DFT-r2SCAN predicts that strontium azide (Fddd) has a unit cell volume (Z = 8) of 835.0 Å³.